First-principles data

Q: What does r²SCAN give for cubic TiW₂Mn (#216)?
A: The unscreened Drude plasma frequency ħω_p is 4.30 eV, the lowest plasmon energy is 23.69 eV, the plasmonic FOM (−Re ε/Im ε) at 633 nm is 0.19, the absorptance averaged over the solar spectrum in the opaque limit is 36 %, the VLT (10 nm film) is 17 % and the avg. Im ε_inter for λ from 800 to 2500 nm is 58.

Q: What does r²SCAN give for monoclinic Sr₂Ir₂Ga₃ (#12)?
A: The unscreened Drude plasma frequency ħω_p is 3.23 eV, the lowest principal unscreened plasma frequency is 2.45 eV, the lowest plasmon energy is 13.34 eV, the plasmonic FOM (−Re ε/Im ε) at 633 nm is 0.30, the absorptance averaged over the solar spectrum in the opaque limit is 47 % and the VLT (10 nm film) is 40 %.